Computed values

When Cl3Mg3P in No. 221 is calculated with PET-OMAD-S (machine-learned potential), the cell volume V is 139.1 Å³ and the number of atoms in the cell is 7.
We ran DFT (PBE) on AlAsLaP in No. 25 and found that its cell volume V is 349.4 Å³ and its number of atoms in the cell is 12.
When La2ScAl in P4mm is calculated with DFT (r2SCAN), the cell volume V is 115.0 Å³, the number of formula units Z is 1 and the volume per atom is 28.75 Å³.
When F6MgV2 in No. 4 is calculated with r²SCAN+U, the cell volume V (Z = 2) is 214.6 Å³ and the volume per atom is 11.92 Å³.
When CuNiY2 in No. 123 is calculated with DFT (r2SCAN), the cell volume V (4 atoms) is 79.81 Å³.
We ran DFT (r2SCAN) on pyrochlore Ca2Nb2O7 and found that its cell volume V is 1136 Å³ and its number of formula units Z is 8.
When Ag in No. 229 is calculated with PET-OMat-S (machine-learned potential), the cell volume V (2 atoms) is 35.81 Å³.
We ran DFT (r2SCAN) on alpha-BiFeO3 and found that its cell volume V (hexagonal axes, Z = 6) is 373.5 Å³.